P21/m Pt6Si5(001) on I-42m Zr3GeO8(101) | r2SCAN+rVV10 (remark: this method failed a lab check: work of separation) | work of separation (WoS): 1.90 J/m2
Cu2CdSnS4(001)/InN(10-10) junction | r2SCAN+rVV10 | work of separation (WoS): 1.07 J/m2 | shortest nearest-neighbour distance across the interface: 1.91 Å | interfacial dipole energy: 0.03 eV
Im-3m Li(100) on Pm-3m NbRh3(100) | r2SCAN+rVV10 | work of separation (WoS): 2.77 J/m2 | shortest nearest-neighbour distance across the interface: 2.52 Å | ΔΦ (Li relative to NbRh3): -1.54 eV
CoSi2(110)/Ba2SnO4(001) junction | r2SCAN+rVV10 (remark: this method failed a lab check: work of separation) | work of separation (WoS): 0.598 J/m2
CuAu(101)/4H-structured SiC(10−10) interface | r2SCAN+rVV10 (remark: this method failed its lab check) | interfacial cleavage energy: 2.41 J/m2 | W_adh (upper limit 2 × metal surface energy): 2.41 J/m2 | θc: 44 deg
InGaP2(001) [zincblende (100)]/Ca2ZnN2(001) junction | r2SCAN+rVV10 | work of separation (WoS): 1.22 J/m2 | shortest nearest-neighbour distance across the interface: 1.91 Å | interfacial dipole energy: 2.93 eV
Co2Si(100)/Lu(10-10) junction | r2SCAN+rVV10 | work of separation (WoS): 4.50 J/m2 | shortest nearest-neighbour distance across the interface: 2.34 Å | ΔΦ (Co2Si relative to Lu): 0.399 eV
Ag(111) on RuO2(101) (rutile structure) | r2SCAN+rVV10 | interfacial cleavage energy: 1.31 J/m2 | W_adh (upper limit 2 × metal surface energy): 1.31 J/m2 | θc: 87 deg | interfacial separation: 1.94 Å
NdOBr(001)/Ba2ZrS4(001) junction | r2SCAN+rVV10 | work of separation (WoS): 0.24 J/m2 | shortest nearest-neighbour distance across the interface: 3.34 Å | interfacial dipole energy: 0.03 eV
La2O2Te(103)/Lu2O3(110) junction | r2SCAN+rVV10 | work of separation (WoS): 1.09 J/m2 | shortest nearest-neighbour distance across the interface: 2.19 Å | interfacial dipole energy: 0.642 eV
P6/mmm LaCu2(0001) on Fm-3m Li2O(111) | r2SCAN+rVV10 (remark: this method failed a lab check: work of separation) | work of separation (WoS): 0.689 J/m2
Fm-3m AcH2(111) on Fm-3m SrF2(111) | r2SCAN+rVV10 (remark: this method failed a lab check: work of separation) | work of separation (WoS): 1.05 J/m2
LuS(100)/AlInAs2(001) [zincblende (100)] junction | r2SCAN+rVV10 (remark: this method failed a lab check: work of separation) | work of separation (WoS): 1.20 J/m2
Be(0001)/SrF2(111) interface | r2SCAN+rVV10 (remark: this method failed a lab check: a work of adhesion's change between two substrates) | interfacial cleavage energy: 0.48 J/m2 | W_adh (upper limit 2 × metal surface energy): 0.48 J/m2 | θc: 140 deg
Pm-3n W(100) on R-3m HgIn(01-12), fit 3 | r2SCAN+rVV10 | work of separation (WoS): 2.77 J/m2 | shortest nearest-neighbour distance across the interface: 2.85 Å | ΔΦ (W relative to HgIn): 1.19 eV
P4/mmm CoPt(100) on R-3m Bi2Se3(0001) | r2SCAN+rVV10 (remark: this method failed a lab check: work of separation) | work of separation (WoS): 1.74 J/m2
P63/mmc InGaO3(11-20) on F-43m GaAs(110) | r2SCAN+rVV10 | work of separation (WoS): 1.09 J/m2 | shortest nearest-neighbour distance across the interface: 1.82 Å | interfacial dipole energy: -0.91 eV
VN(100)/Ti2N(210) junction | r2SCAN+rVV10 | work of separation (WoS): 3.91 J/m2 | shortest nearest-neighbour distance across the interface: 1.98 Å | ΔΦ (VN relative to Ti2N): -0.295 eV
cubic CdSe(110)/Dy2O3(110) junction | r2SCAN+rVV10 | work of separation (WoS): 0.68 J/m2 | shortest nearest-neighbour distance across the interface: 2.20 Å | interfacial dipole energy: 1.42 eV
CoAl(110)/Mo2C(101) interface | r2SCAN+rVV10 | interfacial cleavage energy: 3.67 J/m2 | W_adh (upper limit 2 × metal surface energy): 3.67 J/m2 | θc: 68.2 deg | interfacial separation: 1.81 Å
P42/mnm TaO2(100) on P42/n Zr3Si(110) | r2SCAN+rVV10 | work of separation (WoS): 2.71 J/m2 | shortest nearest-neighbour distance across the interface: 1.99 Å | ΔΦ (TaO2 relative to Zr3Si): 1.50 eV
BaZnO2(0001)/CuInO2(01-12) junction, coincidence cell 2 | r2SCAN+rVV10 | work of separation (WoS): 1.30 J/m2 | shortest nearest-neighbour distance across the interface: 1.94 Å | interfacial dipole energy: -0.815 eV
Cu2ZnGeSe4(101)/hexagonal MoS2(0001) junction | r2SCAN+rVV10 | work of separation (WoS): 0.24 J/m2 | shortest nearest-neighbour distance across the interface: 3.31 Å | interfacial dipole energy: -0.09 eV
NaI(110)/Ag2ZnSnS4(110) junction | r2SCAN+rVV10 | work of separation (WoS): 0.51 J/m2 | shortest nearest-neighbour distance across the interface: 2.64 Å | interfacial dipole energy: -0.96 eV